{"compound": "orthorhombic Fe2Ni4PdPt", "space_group": "Pmm2", "method": "r2SCAN", "remark": "another spin order may be lower", "total spin moment per formula unit [μB]": 10.17}
{"compound": "cubic BIr3Pa", "space_group": "Pm-3m", "method": "r2SCAN", "total spin moment per formula unit [μB]": 0.00}
{"compound": "rhombohedral zirconium monotelluride (ZrTe)", "space_group": "R-3m", "method": "r2SCAN", "total spin moment per formula unit [μB]": 0.1}
{"compound": "triclinic ClH2I3P2", "space_group": "P1", "method": "optB86b-vdW", "total spin moment per formula unit [μB]": 0.00}
{"compound": "hexagonal Hg2Pb2RaTh", "space_group": "P-6m2", "method": "r2SCAN", "total spin moment per formula unit [μB]": 0.00}
{"compound": "Cs2MoLiF6", "space_group": "Fm-3m", "method": "PW91", "remark": "other calculations of this phase find no net moment", "total spin moment per formula unit [μB]": 3.0}
{"compound": "BiGeF5", "space_group": "P21", "method": "PBE", "total spin moment per formula unit [μB]": 0.00}
{"compound": "tetragonal MgS2Zn", "space_group": "P-4m2", "method": "r2SCAN", "total spin moment per formula unit [μB]": 0.00}
{"compound": "monoclinic F6HgNa2Ni", "space_group": "P21/c", "method": "r2SCAN+U", "total spin moment per formula unit [μB]": 0.00}
{"compound": "Bi4B6O15", "space_group": "C2/c", "method": "r2SCAN+rVV10", "total spin moment per formula unit [μB]": 0.00}
{"compound": "tetragonal CoPdZr4", "space_group": "P4/mmm", "method": "r2SCAN", "remark": "another spin order may be lower", "total spin moment per formula unit [μB]": 1.22}
{"compound": "orthorhombic Sc5Ti", "space_group": "Cmmm", "method": "r2SCAN", "total spin moment per formula unit [μB]": 2.07}
{"compound": "rhombohedral Ba3O9W2", "space_group": "R-3c", "method": "r2SCAN+rVV10", "total spin moment per formula unit [μB]": 0.00}
{"compound": "orthorhombic CoMo5Nb2", "space_group": "Pmmm", "method": "PBEsol", "remark": "another spin order may be lower", "total spin moment per formula unit [μB]": 1.51}
{"compound": "hexagonal PdSmZn", "space_group": "P-62m", "method": "r2SCAN", "remark": "4f moments left out", "total spin moment per formula unit [μB]": 0.00}
{"compound": "tetragonal Ag3AuGa4Te8", "space_group": "P-4", "method": "r2SCAN+rVV10", "total spin moment per formula unit [μB]": 0.00}
{"compound": "rhombohedral Fe7V6", "space_group": "R-3m", "method": "r2SCAN+rVV10", "remark": "doubtful", "total spin moment per formula unit [μB]": 12.07}
{"compound": "monoclinic Mn2O9V2", "space_group": "C2/m", "method": "r2SCAN", "total spin moment per formula unit [μB]": 0.00}
{"compound": "AgAu3Bi2", "space_group": "R-3m", "method": "r2SCAN+rVV10", "total spin moment per formula unit [μB]": 0.00}
{"compound": "tetragonal GaLa5Sn2", "space_group": "I4/mcm", "method": "r2SCAN+rVV10", "remark": "the magnetic order is undecided", "total spin moment per formula unit [μB]": 2.61}
{"compound": "orthorhombic Cl6NaTi2", "space_group": "Fdd2", "method": "PBE", "total spin moment per formula unit [μB]": 3.00}
{"compound": "Pt2ThO4", "space_group": "I41/a", "method": "r2SCAN+rVV10", "total spin moment per formula unit [μB]": 0.00}
{"compound": "hexagonal RhSn", "space_group": "P6/mmm", "method": "r2SCAN", "total spin moment per formula unit [μB]": 0.00}
{"compound": "hexagonal MoSe4Ta", "space_group": "P-6m2", "method": "r2SCAN+rVV10", "total spin moment per formula unit [μB]": 0.73}